{"compound": "CuSnIrS4", "space_group": "Imma", "method": "HSE06 + spin-orbit coupling", "undoped Seebeck coefficient with scattering by density of states (900 K) [μV/K]": -844}
{"compound": "Cs2Pd3S4", "space_group": "Fmmm", "method": "r²SCAN + spin-orbit coupling", "remark": "The undoped crystal's own electrons and holes change the coefficient by 10 μV/K or more up to 10¹⁸ per cm³ at 900 K, and the second set's often at heavier doping and lower temperature too. Those values hang on the gap, and on giving electrons and holes the same relaxation time. r2SCAN usually makes a gap too narrow. HSE06 gives these bands a gap of 2.35 eV", "undoped Seebeck coefficient with scattering by density of states (900 K) [μV/K]": -627}
{"compound": "Hg3Te2S", "space_group": "Cmc2_1", "method": "r²SCAN + spin-orbit coupling", "remark": "The undoped crystal's own electrons and holes change the coefficient by 10 μV/K or more up to 10¹⁹ per cm³ at 300 K, up to 10²⁰ at 600 K and up to 10²⁰ at 900 K, and the second set's often at heavier doping and lower temperature too. Those values, of which some even have their sign reversed, hang on the gap, and on giving electrons and holes the same relaxation time. r2SCAN usually makes a gap too narrow", "undoped Seebeck coefficient with scattering by density of states (300 K) [μV/K]": -98, "undoped Seebeck coefficient with scattering by density of states (600 K) [μV/K]": -77, "undoped Seebeck coefficient with scattering by density of states (900 K) [μV/K]": -67}
{"compound": "W3Te2Se4", "space_group": "P-6m2", "method": "r²SCAN + spin-orbit coupling", "remark": "The undoped crystal's own electrons and holes change the coefficient by 10 μV/K or more up to 10¹⁸ per cm³ at 600 K and up to 10¹⁹ at 900 K, and the second set's often at heavier doping and lower temperature too. Those values, of which some even have their sign reversed, hang on the gap, and on giving electrons and holes the same relaxation time. r2SCAN usually makes a gap too narrow. HSE06 gives these bands a gap of 0.77 eV", "undoped Seebeck coefficient with scattering by density of states (300 K) [μV/K]": 186, "undoped Seebeck coefficient with scattering by density of states (600 K) [μV/K]": 69}
{"compound": "kesterite SnZnCuAgSe4", "method": "r²SCAN + spin-orbit coupling", "remark": "The undoped crystal's own electrons and holes change the coefficient by 10 μV/K or more up to 10¹⁸ per cm³ at 300 K, up to 10¹⁹ at 600 K and up to 10²⁰ at 900 K, and the second set's often at heavier doping and lower temperature too. Those values, of which some even have their sign reversed, hang on the gap, and on giving electrons and holes the same relaxation time. r2SCAN usually makes a gap too narrow. HSE06 gives these bands a gap of 0.75 eV", "undoped Seebeck coefficient with scattering by density of states (300 K) [μV/K]": -138, "undoped Seebeck coefficient with scattering by density of states (600 K) [μV/K]": -70, "undoped Seebeck coefficient with scattering by density of states (900 K) [μV/K]": -48}
{"compound": "Cd5TeS4", "space_group": "I-4m2", "method": "r²SCAN + spin-orbit coupling", "remark": "The undoped crystal's own electrons and holes change the coefficient by 10 μV/K or more up to 10¹⁸ per cm³ at 900 K, and the second set's often at heavier doping and lower temperature too. Those values hang on the gap, and on giving electrons and holes the same relaxation time. r2SCAN usually makes a gap too narrow. HSE06 gives these bands a gap of 1.21 eV", "undoped Seebeck coefficient with scattering by density of states (600 K) [μV/K]": -666, "undoped Seebeck coefficient with scattering by density of states (900 K) [μV/K]": -438}
{"compound": "D022 Al3Ta", "method": "HSE06 + spin-orbit coupling", "undoped Seebeck coefficient with scattering by density of states (300 K) [μV/K]": -69, "undoped Seebeck coefficient with scattering by density of states (600 K) [μV/K]": -70, "undoped Seebeck coefficient with scattering by density of states (900 K) [μV/K]": -65}
{"compound": "CdCu2GeSe2S2", "space_group": "Fmm2", "method": "r²SCAN + spin-orbit coupling", "remark": "The undoped crystal's own electrons and holes change the coefficient by 10 μV/K or more up to 10¹⁸ per cm³ at 600 K and up to 10¹⁹ at 900 K, and the second set's often at heavier doping and lower temperature too. Those values, of which some even have their sign reversed, hang on the gap, and on giving electrons and holes the same relaxation time. r2SCAN usually makes a gap too narrow. HSE06 gives these bands a gap of 1.19 eV", "undoped Seebeck coefficient with scattering by density of states (300 K) [μV/K]": -765, "undoped Seebeck coefficient with scattering by density of states (600 K) [μV/K]": -359, "undoped Seebeck coefficient with scattering by density of states (900 K) [μV/K]": -224}